First-principles data

| Crystal | Space group | Method | Remark | Result |
|---|---|---|---|---|
| MoFeO4Cl | P4/nmm | r2SCAN+U | - | average iron spin moment with its induced spin polarisation included 5 μB |
| layered LiFeSO5H | - | r2SCAN+U | - | average iron spin moment with its induced spin polarisation included 4 μB |
| C14H32B2MnO18 | P-1 | r2SCAN+rVV10 | - | average manganese spin moment with its induced spin polarisation included 5 μB |
| FeTi6As2 | P-62m | DFT (r2SCAN) | With all its spins parallel, the crystal lies 0.79 meV per spin above this order in r2SCAN, which is far more than in the model. So its spins don't follow the model, and none of these values can be relied on | average iron spin moment with its induced spin polarisation included 0.51 μB |
| Rh5MnS8 | F-43m | DFT (r2SCAN) | - | average manganese spin moment with its induced spin polarisation included 4.32 μB |
| Sr3CoON2 | P4/mmm | DFT (r2SCAN) | - | average cobalt spin moment with its induced spin polarisation included 3 μB |
| MnMg2CaS4 | I4/mmm | DFT (r2SCAN) | - | average manganese spin moment with its induced spin polarisation included 4.91 μB |
| MgCu2O4 | Fd-3m | DFT (r2SCAN) | - | average copper spin moment with its induced spin polarisation included 2 μB |
| Y3Al | Pm-3m | DFT (r2SCAN) | - | average yttrium spin moment with its induced spin polarisation included 0.47 μB |
| NiKPO4 | Pna21 | r2SCAN+U | - | average nickel spin moment with its induced spin polarisation included 2 μB |
| Sr2BiNiO6 | I4/m | r2SCAN+U | - | average nickel spin moment with its induced spin polarisation included 1 μB |
| AuCoF5 | C2/c | r2SCAN+U | - | average cobalt spin moment with its induced spin polarisation included 3 μB |
| CoZnBa2O2Te2 | P3m1 | DFT (r2SCAN) | - | average cobalt spin moment with its induced spin polarisation included 2.87 μB |
| TlPtS2O8 | C2/m | DFT (r2SCAN) | - | average platinum spin moment with its induced spin polarisation included 1 μB |
| CrS2IO8 | C2/m | r2SCAN+U | - | average chromium spin moment with its induced spin polarisation included 3 μB |
| Ru2AgKO8 | C2/m | DFT (r2SCAN) | - | average ruthenium spin moment with its induced spin polarisation included 0.99 μB |
| MnBaLiO3 | Cmcm | DFT (r2SCAN) | - | average manganese spin moment with its induced spin polarisation included 3.95 μB |
| K2GeVF6 | P-1 | r2SCAN+U | - | average vanadium spin moment with its induced spin polarisation included 3 μB |
| Mn2Rb3Cl7 | I4/mmm | r2SCAN+U+rVV10 | - | average manganese spin moment with its induced spin polarisation included 5 μB |
| RhAg3Br2F6 | C2/m | DFT (r2SCAN) | - | average rhodium spin moment with its induced spin polarisation included 1.55 μB |
| CrVO3 | R-3 | r2SCAN+U | - | average chromium spin moment with its induced spin polarisation included 3 μB; average vanadium spin moment with its induced spin polarisation included 2 μB |
| Rb2NaCrCl6 | Fm-3m | r2SCAN+U+rVV10 | - | average chromium spin moment with its induced spin polarisation included 3 μB |
| K2Fe2O(C2O4)2Cl2·4H2O | Fdd2 | r2SCAN+U+rVV10 | - | average iron spin moment with its induced spin polarisation included 5 μB |
| CaWBO5 | C2/c | r2SCAN+U | - | average tungsten spin moment with its induced spin polarisation included 1 μB |